Computed values

When HgSe (F-43m) is measured, the cohesive energy is 344 kJ/mol, or 1.78 eV per atom (heats of formation) and the formation enthalpy is -58.6 kJ/mol (sphalerite). zinc-blende mercury(II) selenide was studied in the RPA on formation and cohesion (on r2SCAN's orbitals), where its E_coh (RPA) equals 1.61 eV atom⁻¹ and its E_f (RPA) equals -0.23 eV atom⁻¹.